DFT results

compound	space group	functional	hyperbolic spectral bandwidth Δ(ħω) [eV]	average interband ε₂ between 800 and 2500 nm
LaRuPN	P4/nmm	r²SCAN	0.00	2.1
Pd2Te3	R-3m	r2SCAN+rVV10	0.00	55
YGeS	P4/nmm	r²SCAN	0.85	5.9
ordered LaGa<sub>1.5</sub>Al<sub>1.5</sub>	Pm	r²SCAN	0.00	38
intermetallic CeCuGa<sub>3</sub>	I4mm	r²SCAN	0.00	40
Rh5GeB2	Immm	r²SCAN	0.00	49
Ba6Mg5Zn	Cmmm	r²SCAN	0.00	22
intermetallic Sr<sub>3</sub>Ni<sub>3</sub>Ga<sub>8</sub>	Immm	r²SCAN	0.00	35
LaY5In6	Immm	r²SCAN	0.00	33
intermetallic Ca<sub>2</sub>PtGa<sub>7</sub>	P-4m2	r²SCAN	0.00	28
intermetallic Ag<sub>7</sub>Al<sub>3</sub>	C2/m	r²SCAN	0.00	22
RhGa<sub>2</sub>Ge (rhodium gallium germanide)	Cmcm	r²SCAN	0.06	35
NaClF<sub>5</sub>	Cmcm	r²SCAN	2.37	0.00
BaInGa	P4/nmm	r²SCAN	0.17	17
intermetallic YNi<sub>2</sub>CuGa<sub>4</sub>	R-3m	r²SCAN	0.00	34
intermetallic Mg<sub>2</sub>Ni<sub>3</sub>Ga	R-3m	r²SCAN	0.00	58
intermetallic Zr<sub>6</sub>CoNi	Amm2	r²SCAN	0.00	53
Y2ScAu	Imm2	r²SCAN	0.00	35
intermetallic Mg<sub>5</sub>In<sub>2</sub>Sn	Immm	r²SCAN	0.00	48
intermetallic SrCa<sub>2</sub>Ga<sub>2</sub>	P4/mbm	r²SCAN	0.00	23
intermetallic Mg<sub>14</sub>AgGa	Amm2	r²SCAN	0.00	84
TiMoAs<sub>2</sub> (titanium molybdenum arsenide)	P-3m1	r²SCAN	0.00	39
intermetallic SrIn<sub>3</sub>	P6<sub>3</sub>/mmc	r²SCAN	0.00	44
intermetallic ZrGa<sub>3</sub>Al<sub>2</sub>	Cmmm	r²SCAN	0.00	58
intermetallic YMg<sub>9</sub>Ag<sub>3</sub>	C2/m	r²SCAN	0.00	43
intermetallic Y<sub>3</sub>Sc	P6<sub>3</sub>/mmc	r²SCAN	0.00	26
intermetallic LaYPdCu	Amm2	r²SCAN	0.00	38
intermetallic TaAgAl<sub>2</sub>	P4/mmm	r²SCAN	0.00	40
Sc2PTe	R-3m	r²SCAN	0.42	3.8
intermetallic Mg<sub>3</sub>RhIn<sub>4</sub>	I4/mmm	r²SCAN	0.00	44
Y<sub>5</sub>AsTe<sub>5</sub>	C2/m	r2SCAN+rVV10	0.00	4.2
La<sub>4</sub>AuC (lanthanum gold carbide)	C2/c	r²SCAN	0.00	39